Simulation summary

1. amorphous Y29Hf28Al25La18 oxide: r²SCAN+rVV10 (remark: a learned potential made the glass) vibrational entropy at 300 K 2.45 k_B per atom, zero-point energy 67.4 meV/atom